At the GGA-PBEsol level, NaCaLuF6 in P3 shows a cell volume V of 106.5 Å³ and a number of formula units Z of 1.

According to r²SCAN, PdMoTiHf in P4mm, tetragonal has a cell volume V (4 atoms) of 67.41 Å³ and a volume per atom of 16.85 Å³.

At the GGA-PBEsol level, Sc2CS in R3m shows a cell volume V (hexagonal axes) of 178.8 Å³, a number of atoms in the cell of 12 and a volume per atom of 14.90 Å³.

At the r²SCAN level, ZrHfSiS2 in P4/nmm, tetragonal shows a cell volume V of 173.6 Å³, a number of atoms in the cell of 10 and a volume per atom of 17.36 Å³.

At the PBEsol+U level, VYS4 in I41/a, tetragonal shows a cell volume V of 503.5 Å³ and a number of atoms in the cell of 24.

At the r2SCAN+rVV10 level, CuSr2O2Cl in R-3m, rhombohedral shows a cell volume V (hexagonal axes, 18 atoms) of 376.9 Å³ and a volume per atom of 20.94 Å³.

At the r2SCAN+rVV10 level, C15 Pt2La shows a cell volume V of 472.3 Å³ and a number of atoms in the cell of 24.

At the r²SCAN level, TiOF in P4/mmm shows a cell volume V of 32.10 Å³ and a number of formula units Z of 1.